Calculated properties

crystal, space group, method, remark, result
Ba4MnGa2S6F4, "Cmce, orthorhombic", DFT (r2SCAN), -, constant-volume heat capacity at 50 K 119 J/(mol K); constant-volume heat capacity at 100 K 252 J/(mol K); constant-volume heat capacity at 200 K 359 J/(mol K); constant-volume heat capacity at 298 K 393 J/(mol K); constant-volume heat capacity at 600 K 415 J/(mol K); constant-volume heat capacity at 1000 K 422 J/(mol K)
Ti2TaW6, "C2/m, monoclinic", PBEsol+DMFT, -, Sommerfeld coefficient γ 20.574 mJ/(mol K²)
Sr2Rh2Ir, "Immm, orthorhombic", DFT (r2SCAN), -, energy above the convex hull 37 meV atom⁻¹; atomization energy per atom 4.59 eV/atom; density of states at the Fermi energy 0.55 per eV per atom; band value of the electronic specific heat coefficient 6.45 mJ/(mol K²); D_calc 8.50 g/cm3; SOC-corrected formation energy -0.270 eV/atom
amorphous Ta58Si25Hf17 oxide, -, r2SCAN+rVV10, a learned potential made the glass, vibrational entropy at room temperature 2.32 k_B per atom; zero-point energy 78.7 meV atom⁻¹